DFT results

r2SCAN gives hemimorphite (Zn4Si2O7(OH)2·H2O) (remark: signs depend on the cell's orientation) an ionic contribution to the Pockels coefficient r13 of -0.75 pm/V, an ionic contribution to the Pockels coefficient r33 of -0.29 pm/V, an ionic contribution to the Pockels coefficient r42 of 0.40 pm/V, an ionic contribution to the Pockels coefficient r51 of -0.46 pm/V and an ionic contribution to the Pockels coefficient r23 of -0.08 pm/V.
r2SCAN predicts that Ca3NiPt8 (space group R-3m, #166) has a V/N of 17.9 Å³/atom.